formula & symmetry & theory & result \\
\hline
weberite-type Ca2Sb2O7 & - & r2SCAN & unit-cell volume 559.7 Å³; number of atoms in the cell 44 \\
K3GdF6 & P21/c & r2SCAN & unit-cell volume 377.4 Å³; number of atoms in the cell 20 \\
Al6Ga2Fe4Gd & Immm & r2SCAN & unit-cell volume 381.9 Å³; number of atoms in the cell 26; volume per atom 14.69 Å³ \\
GaRh5Ti6 & Immm & r2SCAN & unit-cell volume (Z = 2) 355.9 Å³; volume per atom 14.83 Å³ \\
In4AuPd5 & P4/mmm & r2SCAN & unit-cell volume (Z = 1) 172.4 Å³; volume per atom 17.24 Å³ \\
AlGe & P21/c & r2SCAN & unit-cell volume 168.4 Å³; number of formula units Z 4; volume per atom 21.05 Å³ \\
Pt2SnS6 & C2/m & rev-vdW-DF2 & unit-cell volume (Z = 2) 371.1 Å³ \\
FeBi2NaO6 & R3 & r²SCAN+U & unit-cell volume (hexagonal axes) 404.7 Å³; number of atoms in the cell 30; volume per atom 13.49 Å³ \\
Mg2Al5 & I4/mmm & PBEsol & unit-cell volume (Z = 2) 247.9 Å³ \\
SnPbAg2S2Se2 & C2 & SevenNet-0 (machine-learned potential) & unit-cell volume 432.7 Å³; number of formula units Z 2; volume per atom 27.04 Å³ \\
ZnPdF6 & R-3 & HSE06 & unit-cell volume (hexagonal axes, 24 atoms) 305.9 Å³ \\
Hf4SnO9 & C2 & PBEsol & unit-cell volume 441.3 Å³; number of atoms in the cell 28 \\
β-SrCN2 & R-3m & B3LYP & unit-cell volume (hexagonal axes) 211.8 Å³; number of formula units Z 3; volume per atom 17.65 Å³ \\
BiAuCs2 & Cmcm & PET-OMat-S (machine-learned potential) & unit-cell volume (16 atoms) 743.4 Å³; volume per atom 46.46 Å³ \\
Ta3V3Nb & R-3 & r2SCAN & unit-cell volume (hexagonal axes, Z = 6) 673.6 Å³; volume per atom 16.04 Å³ \\
ZnNiGd & P-62m & PBE & unit-cell volume (Z = 3) 165.2 Å³; volume per atom 18.35 Å³ \\